DFT results

formula & space group & functional & result \\
\hline
wurtzite aluminum monophosphide & - & PBEsol & unit cell volume 81.72 Å³; number of atoms in the cell 4 \\
Al2Hf5N3 & R-3m & r2SCAN & cell volume (hexagonal axes) 443.7 Å³; number of formula units Z 3 \\
NaCaSb & Pnma & r2SCAN+rVV10 & unit cell volume 344.2 Å³; number of formula units Z 4; volume per atom 28.68 Å³ \\
Ti2InC & P6_3/mmc & HSE06+D3 & conventional cell volume 113.1 Å³; number of atoms in the cell 8 \\